* ZrTi₂SSe₅ (P3m1): DFT-PBEsol theoretical band gap 0.00 eV